DFT results

## rhombohedral Cr₃Hf₂Si (R3̄m, rhombohedral)
r2SCAN meta-GGA results
energy above hull: 202 meV/atom
cohesive energy: 4.83 eV/atom
states at Fermi level: 0.83 per eV per atom
unenhanced Sommerfeld coefficient: 11.70 mJ/(mol K²)
density: 10.08 g/cm³
formation energy with spin-orbit coupling: -0.197 eV/atom

## La3YCo8P8 (P4/mmm)
r2SCAN meta-GGA results
energy above hull: 0.0 meV/atom
cohesive energy: 5.06 eV/atom
states at Fermi level: 0.50 per eV per atom
unenhanced Sommerfeld coefficient: 23.6 mJ/(mol K²)
density: 6.61 g/cm³

## RbNa2(CO3)2 (C2/m)
r2SCAN meta-GGA results
energy above hull: 69 meV/atom
cohesive energy: 4.87 eV/atom
states at Fermi level: 0.44 per eV per atom
unenhanced Sommerfeld coefficient: 11.3 mJ/(mol K²)
density: 2.57 g/cm³

## PuRhPdAu (Pmmm)
r2SCAN meta-GGA results
energy above hull: 0.0 meV/atom
cohesive energy: 4.68 eV/atom
states at Fermi level: 0.45 per eV per atom
unenhanced Sommerfeld coefficient: 4.24 mJ/(mol K²)
density: 15.12 g/cm³
formation energy with spin-orbit coupling: -0.662 eV/atom